DFT results

[r2SCAN] Cu10Zn4FeGe5S20 in #5: shear modulus of elasticity = 36.6 GPa, modulus of elasticity in tension = 95.7 GPa, Poisson's ratio = 0.31, ρ_calc = 4.39 g cm⁻³, bulk modulus = 83.3 GPa, A^U = 0.88
[r2SCAN] Sc2ZnB2 in #65: shear modulus of elasticity = 94.2 GPa, modulus of elasticity in tension = 224 GPa, Poisson's ratio = 0.19, ρ_calc = 4.38 g cm⁻³, bulk modulus = 115 GPa, A^U = 1.4
[r2SCAN] Mn3Cu in #129: shear modulus of elasticity = 56 GPa, modulus of elasticity in tension = 141 GPa
[r2SCAN+U] Ba3FeO5 in Pnma: shear modulus of elasticity = 29.2 GPa, modulus of elasticity in tension = 76.3 GPa, Poisson's ratio = 0.31, ρ_calc = 5.75 g cm⁻³, bulk modulus = 65.1 GPa, A^U = 0.18
[r2SCAN] cubic double perovskite barium yttrium tantalate: shear modulus of elasticity = 88 GPa, modulus of elasticity in tension = 221 GPa
[r2SCAN] Ca2Ag3TaO6 in #12: shear modulus of elasticity = 31.5 GPa, modulus of elasticity in tension = 85.9 GPa, Poisson's ratio = 0.36, ρ_calc = 6.16 g cm⁻³, bulk modulus = 98.2 GPa, A^U = 5.8
[r2SCAN+rVV10] C15H24Cl2FeN24O8 in #146: shear modulus of elasticity = 4.0 GPa, modulus of elasticity in tension = 11.2 GPa, Poisson's ratio = 0.38, ρ_calc = 1.87 g cm⁻³, bulk modulus = 15.1 GPa, A^U = 1.3
[r2SCAN] Mo2Ni6Rh in #12: shear modulus of elasticity = 103 GPa, modulus of elasticity in tension = 272 GPa, Poisson's ratio = 0.32, ρ_calc = 10.1 g cm⁻³, bulk modulus = 254 GPa, A^U = 0.87
[r2SCAN] Dy3Pt2Ga9 in #71: shear modulus of elasticity = 60.4 GPa, modulus of elasticity in tension = 151 GPa, Poisson's ratio = 0.25, ρ_calc = 9.84 g cm⁻³, bulk modulus = 99.7 GPa, A^U = 0.41
[r2SCAN] Ta10Ge6C in #162: shear modulus of elasticity = 113 GPa, modulus of elasticity in tension = 290 GPa, Poisson's ratio = 0.28, ρ_calc = 14.1 g cm⁻³, bulk modulus = 219 GPa, A^U = 0.11
[r2SCAN] tungstic oxide (WO3) in #19: shear modulus of elasticity = 51.3 GPa, modulus of elasticity in tension = 110 GPa, Poisson's ratio = 0.07, ρ_calc = 7.24 g cm⁻³, bulk modulus = 40.1 GPa, A^U = 0.52 [observed: WO3 (P21/c): density = 7.16 g/cm³ (crystalline, approximate), bulk modulus = 27 GPa]
[r2SCAN] SrRh3Si2 in #74: shear modulus of elasticity = 85.9 GPa, modulus of elasticity in tension = 218 GPa, Poisson's ratio = 0.27, ρ_calc = 7.61 g cm⁻³, bulk modulus = 156 GPa, A^U = 0.08
[r2SCAN] Mg7In4 in #187: shear modulus of elasticity = 23.2 GPa, modulus of elasticity in tension = 59.5 GPa, Poisson's ratio = 0.28, ρ_calc = 4.06 g cm⁻³, bulk modulus = 44.9 GPa, A^U = 0.18
[r2SCAN] YZrAu6 in Pmm2: shear modulus of elasticity = 40.0 GPa, modulus of elasticity in tension = 109 GPa, Poisson's ratio = 0.36, ρ_calc = 14.9 g cm⁻³, bulk modulus = 132 GPa, A^U = 0.47
[r2SCAN] Ni2CrS4 in Imma: shear modulus of elasticity = 41.5 GPa, modulus of elasticity in tension = 107 GPa, Poisson's ratio = 0.29, ρ_calc = 4.43 g cm⁻³, bulk modulus = 86.0 GPa, A^U = 0.14
[r2SCAN] ordered YSe0.75S0.25 in #139: shear modulus of elasticity = 41 GPa, modulus of elasticity in tension = 105 GPa